Calculated properties

r2SCAN gives cubic Mo3PtN (Pm-3m, #221) a density of states at the Fermi energy of 0.73 per eV per atom.